{"compound": "Mn3AsCl2Br", "space_group": "Pm", "method": "DFT-PBEsol", "cell volume [Å³]": 190.8, "number of atoms in the cell": 7}
{"compound": "TiTaNbMo6", "space_group": "P312", "method": "DFT-PBEsol", "volume of the conventional unit cell [Å³]": 141.9, "number of formula units Z": 1}
{"compound": "Rb4Ac3BiS8", "space_group": "R-3m", "method": "r²SCAN+rVV10", "volume of the unit cell (hexagonal axes) [Å³]": 1509, "number of formula units Z": 3}
{"compound": "Cu3In2", "space_group": "P-3m1", "method": "DFT (r2SCAN)", "conventional cell volume (5 atoms) [Å³]": 83.30}
{"compound": "NaNbO3 (sodium niobate)", "space_group": "P4mm", "method": "PET-OMAD-S (machine-learned potential)", "conventional cell volume [Å³]": 62.13, "number of atoms in the cell": 5}
{"compound": "Zn3SeTe2", "space_group": "I-4m2", "method": "DFT (LDA)", "unit-cell volume (Z = 2) [Å³]": 302.8}
{"compound": "TiVSi4", "space_group": "F222", "method": "PET-MAD-S 1.6 (machine-learned potential)", "unit cell volume [Å³]": 314.6, "number of atoms in the cell": 24}
{"compound": "NbIr2Al", "space_group": "Fm-3m", "method": "DFT (r2SCAN)", "unit cell volume [Å³]": 244.2, "number of formula units Z": 4, "volume per atom [Å³]": 15.26}
{"compound": "BiAuOI2", "space_group": "Cmme", "method": "r²SCAN+rVV10", "cell volume V (20 atoms) [Å³]": 543.0}
{"compound": "ZrTi4N6", "space_group": "Cmcm", "method": "DFT (r2SCAN)", "unit cell volume (Z = 4) [Å³]": 444.0, "volume per atom [Å³]": 10.09}
{"compound": "MnF4 (manganese tetrafluoride)", "space_group": "P-1", "method": "r²SCAN+U", "unit cell volume (Z = 8) [Å³]": 464.4}
{"compound": "Ag2InBSe4", "space_group": "I-4", "method": "DFT-PBEsol", "volume of the conventional unit cell [Å³]": 365.2, "number of atoms in the cell": 16}
{"compound": "Sm2Bi", "space_group": "Pnma", "method": "DFT (r2SCAN)", "conventional cell volume [Å³]": 379.7, "number of formula units Z": 4}
{"compound": "ZnIn2GeN4", "space_group": "I-42m", "method": "vdW-DF2", "volume of the unit cell (Z = 2) [Å³]": 236.0}
{"compound": "TiVC2", "space_group": "R3m", "method": "r²SCAN+rVV10", "cell volume (hexagonal axes) [Å³]": 116.1, "number of formula units Z": 3}
{"compound": "Y3Fe7Co2", "space_group": "R-3m", "method": "DFT (r2SCAN)", "volume of the unit cell (hexagonal axes) [Å³]": 562.0, "number of formula units Z": 3}